Simulation summary

Q: What does r2SCAN meta-GGA give for AgAu3 (space group No. 194)?
A: The interband ε2 (3 eV) is 7.0 and the interband ε2 (5 eV) is 4.3.

Q: What does r2SCAN meta-GGA give for Ag5SbS6 (space group C2/m)?
A: The interband ε2 (3 eV) is 4.5 and the interband ε2 (5 eV) is 11.

Task: estimate the r2SCAN meta-GGA result for Cu2Ni3Sc4 (space group No. 12).
Answer: interband ε2 (0.5 eV) 74, interband ε2 (0.75 eV) 40, interband ε2 (1 eV) 28, interband ε2 (1.25 eV) 23, interband ε2 (1.5 eV) 20 and interband ε2 (2 eV) 15

Task: estimate the r2SCAN+rVV10 result for AuLaSb2 (space group No. 139).
Answer: interband ε2 (0.5 eV) 23, interband ε2 (0.75 eV) 17, interband ε2 (1 eV) 13, interband ε2 (1.25 eV) 13, interband ε2 (1.5 eV) 16 and interband ε2 (2 eV) 25